amorphous GeAsTeSe (atomic ratio Ge:As:Te:Se = 33:27:32.8:7.2); hybrid DFT (HSE06) (remark: a learned potential made the glass); calculated energy gap excluding band tails 1.42 eV
amorphous GaGeSeS (atomic ratio Ga:Ge:Se:S = 8:13:52.1:26.9); r2SCAN+D3 (remark: a learned potential made the glass); calculated energy gap excluding band tails 1.691 eV